[r2SCAN meta-GGA] Cs2RbSiF7 in Cmmm: electrons per atom (filled shells, F 2p) = 5.7, band centre from the valence band top (filled shells, F 2p) = -2.92 eV
[r2SCAN meta-GGA] PdRh2Y3 in P4/mmm: electrons per atom (filled shells, Y 4d) = 2.0, band centre from the Fermi level (filled shells, Y 4d) = -2.57 eV, electrons per atom (filled shells, Rh 4d) = 8.4, band centre from the Fermi level (filled shells, Rh 4d) = -2.51 eV, electrons per atom (filled shells, Pd 4d) = 9.3, band centre from the Fermi level (filled shells, Pd 4d) = -3.54 eV
[r2SCAN meta-GGA] Fe5MnW2B2 in P4/mbm: electrons per atom (filled shells, B 2p) = 2.8, band centre from the Fermi level (filled shells, B 2p) = -4.69 eV
[r²SCAN+U] AgMnO3 in Cmmm: electrons per atom (filled shells, Ag 4d) = 9.4, band centre from the Fermi level (filled shells, Ag 4d) = -3.53 eV, electrons per atom (filled shells, Mn 3d) = 4.8, band centre from the Fermi level (filled shells, Mn 3d) = -4.65 eV, electrons per atom (filled shells, O 2p) = 4.9, band centre from the Fermi level (filled shells, O 2p) = -3.82 eV
[r²SCAN+rVV10] PtMnS4 in C2/m: electrons per atom (filled shells, Mn 3d) = 5.2, band centre from the valence band top (filled shells, Mn 3d) = -3.63 eV, electrons per atom (filled shells, Pt 5d) = 8.2, band centre from the valence band top (filled shells, Pt 5d) = -4.38 eV, electrons per atom (filled shells, S 3p) = 4.5, band centre from the valence band top (filled shells, S 3p) = -3.43 eV
[r2SCAN meta-GGA] MnRh in Cmmm: electrons per atom (filled shells, Mn 3d) = 5.5, band centre from the Fermi level (filled shells, Mn 3d) = -2.97 eV, electrons per atom (filled shells, Rh 4d) = 8.4, band centre from the Fermi level (filled shells, Rh 4d) = -2.66 eV
[r²SCAN+U] ReMnBa2O6 in Fm-3m: electrons per atom (filled shells, Ba 5p) = 5.9, band centre from the Fermi level (filled shells, Ba 5p) = -12.86 eV, electrons per atom (filled shells, Mn 3d) = 5.2, band centre from the Fermi level (filled shells, Mn 3d) = -3.48 eV, electrons per atom (filled shells, Re 5d) = 4.0, band centre from the Fermi level (filled shells, Re 5d) = -6.22 eV
[r2SCAN meta-GGA] SnSc8S4 in I4/m: electrons per atom (filled shells, S 3p) = 4.7, band centre from the Fermi level (filled shells, S 3p) = -5.43 eV
[r²SCAN+rVV10] C14H28N2O8 in P-1: electrons per atom (filled shells, N 2p) = 3.1, band centre from the valence band top (filled shells, N 2p) = -6.37 eV
[r²SCAN+U] TiCaCsF6 in C2/m: electrons per atom (filled shells, Cs 5p) = 6.0, band centre from the valence band top (filled shells, Cs 5p) = -8.93 eV, electrons per atom (filled shells, Ti 3d) = 2.0, band centre from the valence band top (filled shells, Ti 3d) = -3.74 eV, electrons per atom (filled shells, F 2p) = 5.7, band centre from the valence band top (filled shells, F 2p) = -5.56 eV
[r²SCAN+U] RhFeSbO6 in P-31c: electrons per atom (filled shells, Fe 3d) = 5.6, band centre from the Fermi level (filled shells, Fe 3d) = -6.63 eV, electrons per atom (filled shells, Rh 4d) = 7.0, band centre from the Fermi level (filled shells, Rh 4d) = -3.16 eV, electrons per atom (filled shells, Sb 5s) = 0.7, band centre from the Fermi level (filled shells, Sb 5s) = -8.61 eV
[r2SCAN meta-GGA] Rh6CrSc in P4/mmm: electrons per atom (filled shells, Sc 3d) = 1.8, band centre from the Fermi level (filled shells, Sc 3d) = -2.61 eV, electrons per atom (filled shells, Cr 3d) = 4.9, band centre from the Fermi level (filled shells, Cr 3d) = -2.33 eV, electrons per atom (filled shells, Rh 4d) = 8.2, band centre from the Fermi level (filled shells, Rh 4d) = -2.79 eV